half-Heusler NiTiSi / PET-OMat-S (machine-learned potential) / cell volume V (Z = 4): 173.4 Å³
AlZnAsTe (R3m, rhombohedral) / OFR2 / conventional cell volume (hexagonal axes): 301.1 Å³ / number of atoms in the cell: 12 / volume per atom: 25.09 Å³
Na₃KS₄O₁₀ (Pm, monoclinic) / DFT-PBEsol / cell volume V: 296.9 Å³ / number of formula units Z: 1
Ta₃C₂Si (P6₃/mmc, hexagonal) / vdW-DF2 / unit cell volume (Z = 2): 164.0 Å³